Simulation summary

Q: What does PBEsol give for BaO4Pb2Pd (I4/mmm) (remark: doubtful: the cell and its end members may not have kept one structure)?
A: The mixing energy relative to Ba3PdO4 and Pb3PdO4 in the I4/mmm structure is 52.93 meV atom⁻¹.